| formula | space group | theory | result |
|---|---|---|---|
| sodium beta-alumina (NaAl₁₁O₁₇) | - | BLYP | unit cell volume 640.9 Å³; number of formula units Z 2 |
| rhombohedral BaIr₂Ni | R3m | OFR2 | unit cell volume (hexagonal axes, 12 atoms) 265.7 Å³ |
| cubic NiAl₂ | Fm3̄m | GGA-PBEsol | unit cell volume 179.2 Å³; number of atoms in the cell 12 |
| orthorhombic BaCrS₃ | Pnma | r²SCAN | unit cell volume 442.2 Å³; number of atoms in the cell 20 |
| tetragonal InAlTe₂ | I4/mcm | PET-OMAD-S (machine-learned potential) | unit cell volume 462.4 Å³; number of formula units Z 4; volume per atom 28.90 Å³ |
| hexagonal Sc₅Pt₉Si₇ | P6̄ | r²SCAN | unit cell volume 334.7 Å³; number of atoms in the cell 21 |
| W2SSe3 | P3m1 | GFN1-xTB (tight binding) | unit cell volume 109.9 Å³; number of atoms in the cell 6 |
| bcc tantalum | - | GGA-PBEsol | unit cell volume (2 atoms) 35.38 Å³ |
| cubic LaBi₃ | Pm3̄m | GGA-PBEsol | unit cell volume (4 atoms) 120.4 Å³ |
| monoclinic YLaAl₂O₆ | P2₁/c | SevenNet-l3i5 (machine-learned potential) | unit cell volume (20 atoms) 269.4 Å³ |
| cubic LiPtCd₂ | Fm3̄m | optB86b-vdW | unit cell volume 275.3 Å³; number of formula units Z 4; volume per atom 17.20 Å³ |
| orthorhombic Au₂ZnAl₂ | Pmmn | PET-MAD-S 1.6 (machine-learned potential) | unit cell volume (Z = 2) 172.4 Å³; volume per atom 17.24 Å³ |